Q: What does r2SCAN meta-GGA give for MgGeO3 (Pbca)?
A: The mass-specific isochoric heat capacity at 298 K is 0.613 J/g·K.

Q: What does r2SCAN+rVV10 give for La6RhP2S3 (C2/m, #12)?
A: The DOS at EF is 0.43 per eV per atom.

Task: estimate the r2SCAN meta-GGA result for stranskiite (CuZn2(AsO4)2) (T = 300 K).
Answer: median speed of heat-carrying phonons along the highest-κ direction 2.1 km/s and median τph (heat carriers, highest-κ direction) 10 ps

Task: estimate the r2SCAN meta-GGA result for YNi3Al9 (R32).
Answer: DOS at EF 0.18 per eV per atom

Q: What does r2SCAN with HSE06 band edges give for a S-for-O substitution (S(O)) in In2O(PO4) (P-1, #2) (Wyckoff position 2i (0.26, 0.99, 0.04))?
A: The ZPL energy for electron capture by the +1 charge state is 2.26 eV, the relaxation energy E_rel (electron capture, initial charge +1) is 0.97 eV, the average vibrational quantum for electron capture by a centre of charge +1 is 48 meV, the lower limit of the Huang-Rhys parameter for electron capture at q = +1 is 20.2, the classical barrier for nonradiative electron capture in the +1 charge state is 0.43 eV and the PL band maximum ħω_max for radiative capture of a CBM electron in charge state +1 is 1.29 eV.

Task: estimate the MS0 result for ScTi2RuN (I4/mcm, #140).
Answer: mean atomic volume 14.4 Å³/atom

Task: estimate the HSE06 hybrid DFT result for Ca2AgO3 (C2/m).
Answer: calculated minimum direct band gap 1.53 eV

Task: estimate the r2SCAN+rVV10 result for KMgScTe3 (P2_1/m, #11).
Answer: mean net atomic charge of K from Bader analysis 0.82 e, mean net atomic charge of Mg from Bader analysis 1.59 e, mean net atomic charge of Sc from Bader analysis 1.71 e and mean net atomic charge of Te from Bader analysis -1.37 e